DFT results

At the LAK level, a substitutional Ag impurity at the Cd site (AgCd) in CdAl₂SnO₆ (cadmium aluminum tin oxide) (space group P3̄m1) (1 in 4) (remark: doubtful: the moment doesn't fit the electron count, so bands are partly filled on this k-mesh) shows a total magnetic moment per cell of 1.162 μB and a maximum local spin moment of 0.558 μB. According to PBEsol, TiFe₂In intermetallic (space group P4/mmm) (spins up-down-up-down) has an atomic volume of 13.5 Å³ per atom. At the PBEsol level, ordered Cd₀.₅Zn₀.₅S (space group P4̄m2) (remark: without LO-TO splitting) shows a highest optical phonon frequency at Γ of 314 1/cm. According to r²SCAN, GeSn2 (space group P3m1) (+3% uniaxial strain along [0001]) (remark: without LO-TO splitting) has a highest optical phonon frequency at Γ of 217 1/cm. At the r²SCAN with HSE06 band edges level, a S antisite on the In site (SIn) in Sc₃InS₆ (scandium indium sulfide) (space group R3) shows a charge-state transition level (+/0) referenced to the VBM of 0.94 eV, a charge-state transition level (+/0) under the CBM of 1.46 eV, a charge-state transition level (0/-) referenced to the VBM of 0.97 eV and a charge-state transition level (0/-) under the CBM of 1.43 eV. According to PBEsol, a substitutional O impurity at the N site (ON) (next to 1 B) in La₂YNi₂B₂N₃ (space group I4/mmm) (1 in 15) has an electronic density of states near the Fermi level (within about 0.4 eV) of 0.406 states/eV per atom. At the r²SCAN+rVV10 level, Sr₅Al₂As₆ (strontium aluminum arsenide) (space group Pbam) (at 600 K) shows an ω at 50% κ_ph accumulation of 43 1/cm and an ω at 90% κ_ph accumulation of 117 1/cm. According to r²SCAN, ordered Mg₀.₅Zn₄.₅Ag (space group R3̄m) (remark: metallic, and in good metals electrons carry most of the heat) has a Pugh ratio (K/G) of 1.77, a longitudinal wave velocity of 4.62 km s⁻¹, a shear-wave speed c_s of 2.62 km s⁻¹, an average sound velocity of 2.91 km s⁻¹, a Debye temperature (Θ_D) of 349 K and a κ_ph,min of 0.89 W/m-K. At the r²SCAN+U level, Sr₂InWO₆ (strontium indium tungsten oxide) (space group P2₁/c) shows a hole effective mass at 14° from the a* axis of 2.7 m_e, a m*_h,b of 4.0 m_e and a m_h at 14° to [001] of 11 m_e. At the r²SCAN level, a (101̄0)-oriented surface of Ba₃InRu₂O₉ (barium indium ruthenium oxide) (space group P6₃/mmc) (terminated by a half layer of Ba₂In₂, with O beneath) shows an outward shift δz of outer Ba atoms with respect to mid-slab of -0.25 angstrom and an outward shift δz of outer In atoms with respect to mid-slab of 0.14 angstrom. At the r²SCAN+rVV10 level, Rb₂TlBi intermetallic (space group P2₁/m) (at 300 K) shows a third- to second-order force ratio F_3/F_2 in percent at classical thermal displacements of 28, a four-phonon scattering as a percentage of all scattering of heat-carrying phonons of 11 and a percentage contribution of tunneling to thermal conductivity of 12. According to GW (G₀W₀@HSE06), Ga2Se2Te (space group I41md) (-0.75% biaxial strain in the (001) plane) has a calculated minimum direct band gap of 3.201 eV. According to r²SCAN, ZrMn₅Ga₇ intermetallic (space group Imm2) has an average QTAIM charge of Zr of 1.48 e, an average QTAIM charge of Mn of 0.14 e and an average QTAIM charge of Ga of -0.31 e. At the r²SCAN+rVV10 level, an I4₁md NbP(001)/Fm3̄m ThSe(100) stack shows a shortest nearest-neighbor distance across the interface of 2.57 angstrom. According to r²SCAN+rVV10 with HSE06 band edges, I-42d CuAlS2(110) on Pca21 HfO2(110), fit 2 has a valence band offset (CuAlS₂ relative to HfO₂) of 2.87 eV and a conduction band offset (CuAlS₂ relative to HfO₂) of -0.0384 eV. According to r²SCAN+rVV10, Th3Sb4 (space group I-43d) has a ΔE(VB1–VB2) of 0.00 eV.